formula	space group	theory	result
orthorhombic V₂MoRh	Cmcm	DFT (r2SCAN)	rigidity modulus 105 GPa; modulus of elasticity 273 GPa; negative ratio of transverse to axial strain 0.30; density 8.98 g/cm³; bulk modulus under hydrostatic loading 228 GPa; universal elastic anisotropy index 0.02
orthorhombic YbPdAl₂	Cmcm	DFT (r2SCAN)	rigidity modulus 38.1 GPa; modulus of elasticity 98.1 GPa; negative ratio of transverse to axial strain 0.29; density 7.29 g/cm³; bulk modulus under hydrostatic loading 72.4 GPa; universal elastic anisotropy index 0.93
monoclinic Li₇V₂O₆F₃	C2/m	r2SCAN+U	rigidity modulus 72 GPa; modulus of elasticity 175 GPa
YMnNi4	F-43m	DFT (r2SCAN)	rigidity modulus 60 GPa; modulus of elasticity 158 GPa
orthorhombic NbAs	Pmmn	DFT (r2SCAN)	rigidity modulus 95 GPa; modulus of elasticity 241 GPa
α-PrB₃O₆	-	DFT (r2SCAN)	rigidity modulus 59.7 GPa; modulus of elasticity 156 GPa; negative ratio of transverse to axial strain 0.31; density 4.33 g/cm³; bulk modulus under hydrostatic loading 125 GPa; universal elastic anisotropy index 3.2
rhombohedral Ti₄Ru	R-3m	DFT (r2SCAN)	rigidity modulus 71.9 GPa; modulus of elasticity 186 GPa; negative ratio of transverse to axial strain 0.29; density 6.10 g/cm³; bulk modulus under hydrostatic loading 147 GPa; universal elastic anisotropy index 0.05
orthorhombic LaRuCu	Imma	DFT (r2SCAN)	rigidity modulus 24.7 GPa; modulus of elasticity 69.4 GPa; negative ratio of transverse to axial strain 0.40; density 9.26 g/cm³; bulk modulus under hydrostatic loading 115 GPa; universal elastic anisotropy index 1.5